Simulation summary

r2SCAN meta-GGA predicts that Ga6PAs5 (C2) has a cell volume V (24 atoms) of 535.3 Å³ and a volume per atom of 22.30 Å³.